Calculated properties

ScWO4 in Cmmm, no. 65, T/K = 600
functional: r²SCAN+U
lattice contribution to the thermal conductivity parallel to a: 7.5 W m⁻¹ K⁻¹
b-axis lattice thermal conductivity: 6.4 W m⁻¹ K⁻¹
phonon thermal conductivity parallel to c: 14 W m⁻¹ K⁻¹

monoclinic GeP, T/K = 600
functional: r²SCAN+rVV10
κ_lat: 11 W m⁻¹ K⁻¹
isotopically pure lattice thermal conductivity: 12 W m⁻¹ K⁻¹
polycrystalline lattice thermal conductivity (100 nm grain size): 6.7 W m⁻¹ K⁻¹
lattice thermal diffusivity (D_lat): 5.9 mm²/s
volumetric heat capacity at constant volume: 1.87 MJ/(m³ K)
heat-capacity-weighted phonon–phonon linewidth in per cent of frequency: 0.83

BaLa2Sc2O7 in P4_2/mnm, no. 136, T/K = 600
functional: r2SCAN
lattice contribution to the thermal conductivity parallel to a: 2.1 W m⁻¹ K⁻¹
b-axis lattice thermal conductivity: 2.1 W m⁻¹ K⁻¹
phonon thermal conductivity parallel to c: 2.1 W m⁻¹ K⁻¹

Nb2Co2AlBi in I-42d, at 300 K
functional: r2SCAN
κ_lat: 12 W m⁻¹ K⁻¹
isotopically pure lattice thermal conductivity: 12 W m⁻¹ K⁻¹
polycrystalline lattice thermal conductivity (100 nm grain size): 6.4 W m⁻¹ K⁻¹
lattice thermal diffusivity (D_lat): 5.3 mm²/s
volumetric heat capacity at constant volume: 2.21 MJ/(m³ K)
heat-capacity-weighted phonon–phonon linewidth in per cent of frequency: 0.59

Zn2GaCr3Te8 in R-3m, no. 166, T/K = 300
functional: r²SCAN+rVV10
κ_lat: 5.4 W m⁻¹ K⁻¹
isotopically pure lattice thermal conductivity: 5.5 W m⁻¹ K⁻¹
polycrystalline lattice thermal conductivity (100 nm grain size): 2.5 W m⁻¹ K⁻¹
lattice thermal diffusivity (D_lat): 3.6 mm²/s
volumetric heat capacity at constant volume: 1.50 MJ/(m³ K)
heat-capacity-weighted phonon–phonon linewidth in per cent of frequency: 1.2

AgHfSi2O7 in C2, at 300 K
functional: r2SCAN
lattice contribution to the thermal conductivity parallel to a: 2.2 W m⁻¹ K⁻¹
b-axis lattice thermal conductivity: 2.0 W m⁻¹ K⁻¹
phonon thermal conductivity parallel to c: 2.4 W m⁻¹ K⁻¹

ZnGaAlTeSe3 in P1, no. 1, T/K = 600
functional: r²SCAN+rVV10
lattice contribution to the thermal conductivity parallel to a: 3.4 W m⁻¹ K⁻¹
b-axis lattice thermal conductivity: 3.3 W m⁻¹ K⁻¹
phonon thermal conductivity parallel to c: 4.2 W m⁻¹ K⁻¹

AgCoRhF6 in P312, at 600 K
functional: r²SCAN+U
κ_lat: 1.1 W m⁻¹ K⁻¹
isotopically pure lattice thermal conductivity: 1.1 W m⁻¹ K⁻¹
polycrystalline lattice thermal conductivity (100 nm grain size): 1.0 W m⁻¹ K⁻¹
lattice thermal diffusivity (D_lat): 0.39 mm²/s
volumetric heat capacity at constant volume: 2.81 MJ/(m³ K)
heat-capacity-weighted phonon–phonon linewidth in per cent of frequency: 7.3

KSbO3 in R-3, no. 148, T/K = 300
functional: r2SCAN
κ_lat: 6.4 W m⁻¹ K⁻¹
isotopically pure lattice thermal conductivity: 6.4 W m⁻¹ K⁻¹
polycrystalline lattice thermal conductivity (100 nm grain size): 4.1 W m⁻¹ K⁻¹
lattice thermal diffusivity (D_lat): 3.1 mm²/s
volumetric heat capacity at constant volume: 2.08 MJ/(m³ K)
heat-capacity-weighted phonon–phonon linewidth in per cent of frequency: 1.6

Ba3(PO4)2 in R-3m, no. 166, T/K = 600
functional: r2SCAN
κ_lat: 1.0 W m⁻¹ K⁻¹
isotopically pure lattice thermal conductivity: 1.0 W m⁻¹ K⁻¹
polycrystalline lattice thermal conductivity (100 nm grain size): 0.96 W m⁻¹ K⁻¹
lattice thermal diffusivity (D_lat): 0.42 mm²/s
volumetric heat capacity at constant volume: 2.50 MJ/(m³ K)
heat-capacity-weighted phonon–phonon linewidth in per cent of frequency: 6.9

MnV(PO4)2F2 in P-1, at 600 K
functional: r²SCAN+U
lattice contribution to the thermal conductivity parallel to a: 3.9 W m⁻¹ K⁻¹
b-axis lattice thermal conductivity: 3.6 W m⁻¹ K⁻¹
phonon thermal conductivity parallel to c: 3.6 W m⁻¹ K⁻¹

ZnSiAsP in Cc, no. 9, T/K = 300
functional: r2SCAN
κ_lat: 22 W m⁻¹ K⁻¹
isotopically pure lattice thermal conductivity: 23 W m⁻¹ K⁻¹
polycrystalline lattice thermal conductivity (100 nm grain size): 6.8 W m⁻¹ K⁻¹
lattice thermal diffusivity (D_lat): 13 mm²/s
volumetric heat capacity at constant volume: 1.79 MJ/(m³ K)
heat-capacity-weighted phonon–phonon linewidth in per cent of frequency: 0.70